- rhombohedral Na8CmSi6O18 (R-3m, no. 166): DFT (r2SCAN) other spins edge below the valence band top 0.52 eV, other spins edge above the conduction band bottom 3.08 eV
- monoclinic Al2 La4 O9 (P21/c, no. 14): DFT (r2SCAN) electronic permittivity 3.59, ionic permittivity 11.5, refractive index 1.89, birefringence 0.033, reflectance below the gap 0.095, electronic polarisability 26.2 Å³ per formula unit
- trigonal Ag2 Al4 Cu1 Ir1 (P3m1, no. 156), -0.8% uniaxial strain along [11-20]: DFT (r2SCAN) lowest optical phonon at the zone centre (negative if imaginary) 43.50 cm⁻¹
- monoclinic B2 Ba2 O5 (P21/c, no. 14), at 300 K: DFT (r2SCAN) cubic forces at classical thermal displacements percent of harmonic 14, four phonon percent of heat carrying phonons scattering 17, tunnelling percent of conductivity 21
- triclinic Cr1 F6 Ti1 (P-1, no. 2): r²SCAN+U bulk over shear modulus 0.87, longitudinal sound speed 4.76 km/s, transverse sound speed 3.20 km/s, mean sound speed 3.50 km/s, Debye temperature 449 K, minimum lattice thermal conductivity 1.2 W/(m K)
- monoclinic ordered Rb0.5K0.5TlI2 (P2/m, no. 10): r²SCAN+rVV10 field gradient Vzz (Rb) -0.38 ×10²¹ V/m², field gradient's asymmetry (Rb) 0.94, quadrupole coupling size (Rb) 1.22 MHz, highest NQR line (Rb) 0.691 MHz, field gradient Vzz (K) -0.194 ×10²¹ V/m², field gradient's asymmetry (K) 0.66
- La6CrGe2Se14 (P1): r²SCAN+rVV10 elastic constant (C11) 87.6 GPa, elastic constant (C12) 41.9 GPa, elastic constant (C13) 41.6 GPa, elastic constant (C22) 91.2 GPa, elastic constant (C23) 37.0 GPa, elastic constant (C33) 92.4 GPa
- NbIr3Ga2 (P4/mmm): DFT (r2SCAN) nearest neighbours (Ir–Ga) 2.59 Å, nearest neighbours (Nb–Ir) 2.82 Å
- monoclinic Ag16 Hg6 Na1 O32 Si8 Tc1 (C2, no. 5): DFT (r2SCAN) volume 14 Å³ per atom
- GeWO4 (C2/c): r²SCAN+U elastic constant (C11) 214 GPa, elastic constant (C12) 34.1 GPa, elastic constant (C13) 101 GPa, elastic constant (C22) 72.4 GPa, elastic constant (C23) 56.9 GPa, elastic constant (C33) 206 GPa
- tetragonal Ir3 Rh1 Sc4 (I4/mmm, no. 139): DFT (r2SCAN) width of hyperbolic range 0.00 eV, mean interband ε2 from 800 to 2500 nm 59
- tetragonal Ge1 La5 Se4 (I4/m, no. 87): r²SCAN+rVV10 bulk modulus 72 GPa
- Li5HF4 (R-3m), +3% biaxial strain in the (0001) plane: DD-RSH-CAM (remark: doubtful: the k-mesh, or the interpolation on it, may be too coarse) theoretical smallest direct gap 9.642 eV
- rhombohedral O4 Sr1 Te1 (R-3m, no. 166): DFT (r2SCAN) hole mass (harmonic mean over directions) 4.057 m_e
- Ta5Ru (C2/m), (100) surface, 14.5 Å film: DFT (r2SCAN) mean distance to the nearest neighbour 2.734 Å, distance between the film's outermost nuclei 12.74 Å, shortest distance between two atoms 2.633 Å
- tetragonal In1 La2 Sn8 (P4/mmm, no. 123): DFT (r2SCAN) mean Bader basin volume (La) 23.1 Å³, mean Bader basin volume (In) 28.4 Å³, mean Bader basin volume (Sn) 30.4 Å³
- β-AlGaO3/β-In0.25Al0.75GaO3 heterojunction, coherently strained to (−201)-oriented β-Ga2O3: a dielectric-dependent hybrid+SOC (remark: this method failed a lab check: barrier for holes) hole barrier from the first layer into the second -0.238 eV
- Cs2LaPu3O12 (C2/m): r²SCAN+U quadrupole coupling size (La) 79.7 MHz, highest NQR line (La) 16.5 MHz
- TaNb3P8 (P1), +3.6% biaxial strain in the (001) plane: PET-OMAD-S+D3(BJ) (machine-learned potential) volume 16 Å³ per atom
- C15 NbCo2 (Fd-3m, no. 227): DFT (r2SCAN) reflectance (450 nm) 57 %, reflectance (550 nm) 56 %, reflectance (633 nm) 60 %, reflectance (650 nm) 59 %
- triclinic C12H14Cl2N2OS (P-1, no. 2): r²SCAN+rVV10 elastic constant (C11) 17.2 GPa, elastic constant (C12) 11.4 GPa, elastic constant (C13) 9.0 GPa, elastic constant (C22) 17.3 GPa, elastic constant (C23) 7.3 GPa, elastic constant (C33) 17.1 GPa
- tetragonal K2 N4 P1 Ta1 (I-4, no. 82): r²SCAN shifted to the HSE06 gap refractive index at 589 nm (across c) 2.19, refractive index at 589 nm (along c) 2.17
- orthorhombic Ba2 Cu3 O5 (Immm, no. 71): DFT (r2SCAN) nearest neighbours (Cu–O) 1.89 Å, nearest neighbours (Ba–O) 2.74 Å
- triclinic C18H26N2O10P2 (P-1, no. 2): r²SCAN+rVV10 energy above hull 146 meV/atom, cohesive energy 4.77 eV/atom, density 1.60 g/cm³
- Sr3MgPtO6 (R-3c), F on O's site: r²SCAN with HSE06 band edges zero phonon line (electron capture at charge +1) 2.29 eV, classical barrier to nonradiative capture (electron capture at charge +1) 0.13 eV
- LuSBr (Pmmn): r²SCAN+rVV10 volume 28 Å³ per atom
- triclinic Pd1 S6 Zr2 (P-1, no. 2), on the lattice of Ti2PdS6: MS-B86bl (remark: doubtful: the gap is so narrow that the bands may be inverted) mean electron mass 0.47 electron masses
- tetragonal Ag2 Mg1 S4 Sb1 (I-4, no. 82): r²SCAN+rVV10 net moment 0.1 μB per atom
- triclinic NaCm(SeO4)2 (P-1, no. 2): DFT (r2SCAN) energy above hull 0.0 meV/atom, cohesive energy 4.34 eV/atom, density 5.53 g/cm³, net moment 0.00 μB per formula unit, formation energy with spin-orbit coupling -1.607 eV/atom
- Ba2ZnTeO6 (Fm-3m): DFT (r2SCAN) distance to the next valence band 0.00 eV
- monoclinic ordered Mg0.125Cd0.5Zn0.375S (Pm, no. 6), neutral vacant Cd site (site 4 of 4), 32-atom cell: SOGGA (remark: doubtful: the moment doesn't fit the electron count, so bands are partly filled on this k-mesh) net spin moment of the cell 0.983 μB, largest spin moment on one atom 0.188 μB
- HgCd2Te3 (Cmc21), interstitial H: r²SCAN+rVV10 with HSE06 band edges (remark: further charges may be stable) transition level above valence band (+1/-1) 0.99 eV, transition level below conduction band (+1/-1) 0.07 eV